YAg₅Al₂ intermetallic in Immm, #71 by r²SCAN -> energy above the ground-state hull 105 meV/atom, atomisation energy per atom 3.36 eV atom⁻¹, DOS at EF 0.38 per eV per atom, γ_bare 7.20 mJ/(mol K²), crystal density 7.47 g/cm3
Ca3Cu2Sn4 in C2/m by r²SCAN -> energy above the ground-state hull 11 meV/atom, atomisation energy per atom 3.52 eV atom⁻¹, DOS at EF 0.35 per eV per atom, γ_bare 7.47 mJ/(mol K²), crystal density 5.45 g/cm3, formation energy with SOC -0.513 eV atom⁻¹
YRuPO in P4/nmm by r²SCAN -> energy above the ground-state hull 0.0 meV/atom, atomisation energy per atom 6.40 eV atom⁻¹, DOS at EF 0.31 per eV per atom, γ_bare 2.88 mJ/(mol K²), crystal density 6.31 g/cm3
Ti₂TaCo₃ intermetallic in Imma, #74 by r²SCAN -> energy above the ground-state hull 11 meV/atom, atomisation energy per atom 5.58 eV atom⁻¹, DOS at EF 0.60 per eV per atom, γ_bare 8.52 mJ/(mol K²), crystal density 9.14 g/cm3, formation energy with SOC -0.333 eV atom⁻¹
Sc₅Zr₅Sn₆ intermetallic in Amm2, #38 by r²SCAN -> energy above the ground-state hull 20 meV/atom, atomisation energy per atom 4.93 eV atom⁻¹, DOS at EF 0.46 per eV per atom, γ_bare 17.3 mJ/(mol K²), crystal density 6.36 g/cm3, formation energy with SOC -0.674 eV atom⁻¹
SrMg2Ag2In in P-3m1 by r²SCAN -> energy above the ground-state hull 118 meV/atom, atomisation energy per atom 2.44 eV atom⁻¹, DOS at EF 0.41 per eV per atom, γ_bare 5.88 mJ/(mol K²), crystal density 5.35 g/cm3
NiRhAuSn intermetallic in F4̄3m, #216 by r²SCAN -> energy above the ground-state hull 126 meV/atom, atomisation energy per atom 4.31 eV atom⁻¹, DOS at EF 0.65 per eV per atom, γ_bare 6.12 mJ/(mol K²), crystal density 12.89 g/cm3, formation energy with SOC -0.124 eV atom⁻¹
CaGaF6 in Fm-3m by r²SCAN -> energy above the ground-state hull 155 meV/atom, atomisation energy per atom 4.17 eV atom⁻¹, DOS at EF 1.08 per eV per atom, γ_bare 20.32 mJ/(mol K²), crystal density 2.65 g/cm3
Sc₂PtIn intermetallic in P4/mmm, #123 by r²SCAN -> energy above the ground-state hull 52 meV/atom, atomisation energy per atom 4.96 eV atom⁻¹, DOS at EF 0.69 per eV per atom, γ_bare 6.52 mJ/(mol K²), crystal density 8.23 g/cm3, formation energy with SOC -0.910 eV atom⁻¹
platinum zirconium nitride PtZr₆N₄ in Cmcm, #63 by r²SCAN -> energy above the ground-state hull 24 meV/atom, atomisation energy per atom 7.02 eV atom⁻¹, DOS at EF 0.38 per eV per atom, γ_bare 9.8 mJ/(mol K²), crystal density 8.37 g/cm3, formation energy with SOC -1.658 eV atom⁻¹
Co₆ZnGa₅ intermetallic in Cmmm, #65 by r²SCAN -> energy above the ground-state hull 4 meV/atom, atomisation energy per atom 3.83 eV atom⁻¹, DOS at EF 0.25 per eV per atom, γ_bare 7.2 mJ/(mol K²), crystal density 9.11 g/cm3
yttrium aluminum telluride Y₃AlTe in C2/m, #12 by r²SCAN+rVV10 -> energy above the ground-state hull 105 meV/atom, atomisation energy per atom 4.63 eV atom⁻¹, DOS at EF 0.47 per eV per atom, γ_bare 5.55 mJ/(mol K²), crystal density 4.87 g/cm3, formation energy with SOC -0.767 eV atom⁻¹
Ca₂Pt₃Ga intermetallic in R3̄m, #166 by r²SCAN -> energy above the ground-state hull 0.0 meV/atom, atomisation energy per atom 5.06 eV atom⁻¹, DOS at EF 0.38 per eV per atom, γ_bare 5.34 mJ/(mol K²), crystal density 11 g/cm3, formation energy with SOC -1.021 eV atom⁻¹
Cu2GaSnTe4 in I-42m by r²SCAN+rVV10 -> energy above the ground-state hull 75 meV/atom, atomisation energy per atom 3.28 eV atom⁻¹, DOS at EF 0.32 per eV per atom, γ_bare 6.08 mJ/(mol K²), crystal density 5.88 g/cm3, formation energy with SOC -0.175 eV atom⁻¹
Ca₄Pt₂Cu intermetallic in R3̄m, #166 by r²SCAN -> energy above the ground-state hull 67 meV/atom, atomisation energy per atom 4.01 eV atom⁻¹, DOS at EF 0.39 per eV per atom, γ_bare 6.44 mJ/(mol K²), crystal density 6.06 g/cm3, formation energy with SOC -0.612 eV atom⁻¹
Nb₂MoRu intermetallic in P4/mmm, #123 by r²SCAN -> energy above the ground-state hull 0.0 meV/atom, atomisation energy per atom 6.48 eV atom⁻¹, DOS at EF 0.35 per eV per atom, γ_bare 3.28 mJ/(mol K²), crystal density 9.82 g/cm3
MgZrPd2Ag2In2 in P-4m2 by r²SCAN -> energy above the ground-state hull 44 meV/atom, atomisation energy per atom 3.70 eV atom⁻¹, DOS at EF 0.33 per eV per atom, γ_bare 6.16 mJ/(mol K²), crystal density 8.83 g/cm3
barium vanadium nitride BaVN₃ in Cmcm, #63 by r²SCAN -> energy above the ground-state hull 65 meV/atom, atomisation energy per atom 5.21 eV atom⁻¹, DOS at EF 0.12 per eV per atom, γ_bare 1.45 mJ/(mol K²), crystal density 4.90 g/cm3
ThCu₆ intermetallic in Pnma, #62 by r²SCAN -> energy above the ground-state hull 0.0 meV/atom, atomisation energy per atom 4.32 eV atom⁻¹, DOS at EF 0.44 per eV per atom, γ_bare 7.21 mJ/(mol K²), crystal density 9.99 g/cm3, formation energy with SOC -0.142 eV atom⁻¹
ScZn₂Sn₂ intermetallic in Cmcm, #63 by r²SCAN -> energy above the ground-state hull 39 meV/atom, atomisation energy per atom 2.98 eV atom⁻¹, DOS at EF 0.26 per eV per atom, γ_bare 3.05 mJ/(mol K²), crystal density 6.98 g/cm3, formation energy with SOC -0.278 eV atom⁻¹
lanthanum molybdenum carbide La₃MoC₃ in Cmcm, #63 by r²SCAN -> energy above the ground-state hull 24 meV/atom, atomisation energy per atom 6.00 eV atom⁻¹, DOS at EF 0.27 per eV per atom, γ_bare 4.55 mJ/(mol K²), crystal density 6.48 g/cm3
Ta₂Pd₃Pt₂ intermetallic in C2/m, #12 by r²SCAN -> energy above the ground-state hull 9 meV/atom, atomisation energy per atom 6.28 eV atom⁻¹, DOS at EF 0.45 per eV per atom, γ_bare 7.49 mJ/(mol K²), crystal density 16.4 g/cm3, formation energy with SOC -0.624 eV atom⁻¹
lanthanum cerium germanide LaCe₂Ge in P2₁/m, #11 by r²SCAN -> energy above the ground-state hull 25 meV/atom, atomisation energy per atom 4.48 eV atom⁻¹, DOS at EF 1.21 per eV per atom, γ_bare 11.40 mJ/(mol K²), crystal density 7.45 g/cm3
Ti₆InBi intermetallic in Pm3̄, #200 by r²SCAN -> energy above the ground-state hull 0.0 meV/atom, atomisation energy per atom 4.29 eV atom⁻¹, DOS at EF 0.69 per eV per atom, γ_bare 13.04 mJ/(mol K²), crystal density 6.78 g/cm3, formation energy with SOC -0.179 eV atom⁻¹
palladium platinum selenide PdPtSe₄ in P2/m, #10 by r²SCAN+rVV10 -> energy above the ground-state hull 4 meV/atom, atomisation energy per atom 3.94 eV atom⁻¹, DOS at EF 0.31 per eV per atom, γ_bare 4.38 mJ/(mol K²), crystal density 8.41 g/cm3, formation energy with SOC -0.375 eV atom⁻¹
lanthanum gallium germanide LaGaGe in I4₁md, #109 by r²SCAN -> energy above the ground-state hull 10 meV/atom, atomisation energy per atom 4.40 eV atom⁻¹, DOS at EF 0.31 per eV per atom, γ_bare 2.19 mJ/(mol K²), crystal density 6.65 g/cm3
Pr₂Cr₃Co₁₄ intermetallic in R3̄m, #166 by r²SCAN -> energy above the ground-state hull 193 meV/atom, DOS at EF 1.06 per eV per atom, γ_bare 47.7 mJ/(mol K²), crystal density 8.18 g/cm3, total magnetization excluding 4f moments 23.41 μB per formula unit
ScFeRh₂ intermetallic in P4/mmm, #123 by r²SCAN -> energy above the ground-state hull 35 meV/atom, atomisation energy per atom 5.51 eV atom⁻¹, DOS at EF 0.39 per eV per atom, γ_bare 3.72 mJ/(mol K²), crystal density 8.61 g/cm3
lanthanum rhodium platinum antimonide La₂Rh₄PtSb₃ in P4̄m2, #115 by r²SCAN -> energy above the ground-state hull 51 meV/atom, atomisation energy per atom 5.15 eV atom⁻¹, DOS at EF 0.54 per eV per atom, γ_bare 12.7 mJ/(mol K²), crystal density 9.92 g/cm3, formation energy with SOC -0.848 eV atom⁻¹
yttrium titanium phosphide YTiP₂ in R3̄m, #166 by r²SCAN -> energy above the ground-state hull 108 meV/atom, atomisation energy per atom 5.38 eV atom⁻¹, DOS at EF 0.49 per eV per atom, γ_bare 4.64 mJ/(mol K²), crystal density 4.39 g/cm3
rubidium americium chloride RbAm₂Cl₈ in C2/m, #12 by r²SCAN+rVV10 -> energy above the ground-state hull 11 meV/atom, atomisation energy per atom 3.70 eV atom⁻¹, DOS at EF 0.62 per eV per atom, γ_bare 16.2 mJ/(mol K²), crystal density 5.04 g/cm3, formation energy with SOC -2.238 eV atom⁻¹
Cr₂Ni₃Pt₄ intermetallic in C2/m, #12 by r²SCAN -> energy above the ground-state hull 53 meV/atom, atomisation energy per atom 5.08 eV atom⁻¹, DOS at EF 0.91 per eV per atom, γ_bare 19.26 mJ/(mol K²), crystal density 14.7 g/cm3, formation energy with SOC -0.225 eV atom⁻¹